DFT results

Hf2CrSi2 (P4/mbm, #127), (100) facet, 16.0 Å thin film / SOGGA / DOS within ~0.2 eV of EF: 0.548 states/eV per atom / electron spin polarization in an energy window around EF: -14.38 % / highest spin moment of any atom: 2.155 μB
C22H28MnN4O6 (P-1, #2) / r2SCAN+rVV10 / stiffness coefficient c24: 6.1 GPa / stiffness coefficient c25: 3.7 GPa / stiffness coefficient c26: 0.3 GPa / stiffness coefficient c34: 4.2 GPa / stiffness coefficient c35: 23.5 GPa / stiffness coefficient c36: 5.6 GPa
Li2CoGaF8 (Cmmm, #65) / r2SCAN+U shifted to the HSE06 gap / static index of refraction (electronic only): 1.52 / high-frequency dielectric constant ε∞: 2.30 / n(589 nm): 1.54 / optical birefringence (λ → ∞): 0.125 / birefringence at a wavelength of 589 nm: 0.142 / reciprocal dispersive power: 38
Zr3S4Te2 (P-3m1, #164), under biaxial strain of -1% in the (0001) plane / r2SCAN+rVV10 / computed band-gap energy: 0.00 eV
C10H4O2S4 (P-1) / r2SCAN+rVV10 / electron density-of-states effective mass: 4.8 m_0 / effective conduction band density of states (300 K): 2.6e+20 cm^-3 / energy separation to the next conduction band: 0.09 eV / mh: 3.9 m_0 / valence-band density-of-states effective mass: 4.1 m_0 / valence-band effective DOS at 300 K: 2.1e+20 cm^-3
WO(PO4) (Pna2_1, #33) / r2SCAN+U shifted to the HSE06 gap / computed offset of the absorption onset above the band gap: 1.08 eV / E_onset (direct absorption, α = 10/μm): 2.01 eV / α at 589 nm (direct transitions only): 32 per μm / photovoltaic efficiency limit of a 0.5 μm film from direct optical transitions: 10.9 %
Ba2NBr (R-3m, #166) / r2SCAN+rVV10 / rms atomic displacement of barium per Cartesian direction at 0 K: 0.041 Å / rms atomic displacement of nitrogen per Cartesian direction at 0 K: 0.080 Å / rms atomic displacement of bromine per Cartesian direction at 0 K: 0.051 Å
SrC2O2N2 (R3c, #161), H interstitial defect / DFT-HSE06 / (+/−) transition level above the valence band: 3.44 eV / (+/−) transition level below the conduction band: 1.94 eV
YbAgGe (P-62m) / vdW-DF2 / bulk modulus B0: 45 GPa
KTbCu2F8 (I422, #97) / DFT-HSE06 (remark: 4f moments left out) / largest absolute integrated magnetization in any Cu atomic sphere: 0.81 μB
Hf3Zr3MnSb2 (P-62m, #189) / r2SCAN + spin-orbit coupling / m_orb(Zr) for M ∥ c: 0.001 μB / m_orb(Mn) for M ∥ [210]: -0.049 μB
K2Co(SO4)2·6H2O (P21/c) / r2SCAN+U / bulk modulus B0: 28 GPa
delafossite AgAlO2 (R-3m) / DFT-r2SCAN / unit-cell parameter a: 2.879 Å / c-axis length: 18.38 Å / volumetric mass density: 6.299 g/cc / average nearest-neighbor distance ⟨dNN⟩: 1.965 Å / mean bond length at the Ag site for 2-fold coordination: 2.110 Å; vs expt.: a = 2.89, c = 18.27 Å
Pt2AsO6 (P42/mnm) / DFT-r2SCAN / average volume per atom: 10.7 Å³/atom
Ba2MgBi2 (Cmc2_1, #36), interstitial Bi / DFT-HSE06 (remark: further charges may be stable) / (2+/0) transition level above the valence band: 0.24 eV / (2+/0) transition level below the conduction band: 0.72 eV / (0/−) acceptor level above the valence band: 0.50 eV / (0/−) acceptor level below the conduction band: 0.46 eV
Cs2Ba2OTe2 (I4/mmm) / DFT-HSE06 / computed smallest direct band-gap energy Eg,dir: 3.37 eV / computed Eg^SOC: 3.12 eV
MgAg2In2 (P-3m1, #164) / DFT-r2SCAN / average volume per atom: 21.3 Å³/atom
Sc3IrO6 (R-3, #148), under biaxial strain of -0.5% in the (0001) plane / DFT-r2SCAN / average volume per atom: 11.8 Å³/atom
Ca2In2S5 (P-3m1, #164) / r2SCAN+rVV10 / ab-plane hole mass: 0.90 m_0
Ba5Ga (P4/mmm, #123) / DFT-HSE06 / average volume per atom: 55.8 Å³/atom
Mg2AgZn16 (R3m, #160) / DFT-r2SCAN / N_4d(EF) of Ag in states/(eV·Ag atom): 0.037 / N_3d(EF) of Zn in states/(eV·Zn atom): 0.007
HfTi4Mo3Si8 (Pmm2, #25), As-for-Si substitution (site 2 of 4), substituted fraction x = 1/16 / HISS / DOS within ~0.4 eV of EF: 0.337 states/eV per atom
C28H34N4 (P-1, #2) / DFT-HSE06 / computed band-gap energy: 3.51 eV
CrRhAsO6 (P-31c, #163) / r2SCAN+U / As 4p orbital occupancy per atom: 1.1 / mean energy of the filled arsenic 4p states measured from the Fermi level: -6.93 eV / O 2p orbital occupancy per atom: 4.9 / mean energy of the filled oxygen 2p states measured from the Fermi level: -4.26 eV
ScHfIrPd (F-43m, #216) / DFT-r2SCAN / absorptive part of the interband relative permittivity at 3 eV: 6.7 / absorptive part of the interband relative permittivity at 5 eV: 14
Sc5Te3 (P63/mcm) / DFT-r2SCAN / shear modulus μ: 31 GPa / elastic modulus: 81 GPa
In4AlN5 (R3m, #160), [1-100] axis strained uniaxially by -4.5% / DFT-HSE06 / computed band-gap energy: 0.85 eV
Ti2ReSe2Te4 (P3m1) / rVV10 / computed band-gap energy: 0.00 eV
LuCr2Si2 (I4/mmm, #139) / DFT-r2SCAN / bare Drude plasma energy: 3.12 eV / smallest principal Drude plasma energy ħω_p: 2.67 eV / lowest plasmon excitation energy: 17.97 eV / opaque-surface solar absorptance α_sol: 50 % / visible transmittance T_vis at a film thickness of 10 nm: 24 % / width of the photon-energy range with hyperbolic dispersion: 0.00 eV
Ta4AlGe (I422, #97) / r2SCAN+SOC / DOS within ~0.2 eV of EF: 0.566 states/eV per atom
MgGeSe3 (P2_1/m, #11) / DFT-HSE06 / computed band-gap energy: 1.38 eV
Ta4BSe5 (C2/m, #12) / DFT-r2SCAN / bulk modulus B0: 77 GPa